r²SCAN+U run on LiNiFeV2O8 (space group Cm) finished: site magnetic moment (max.) = 3.99 Bohr magnetons, magnetisation μ_0M = 0.00 T, ferromagnetic stabilization energy relative to the lowest competing magnetic order = -6 meV per magnetic atom